{"compound": "Ba3Al2Ge3", "space_group": "Cmcm", "method": "r2SCAN", "total magnetic moment [μB per formula unit]": 0.00}
{"compound": "GaMn5CrGe", "space_group": "Amm2", "method": "SCAN", "remark": "doubtful; another spin order may be lower", "total magnetic moment [μB per formula unit]": 7.91}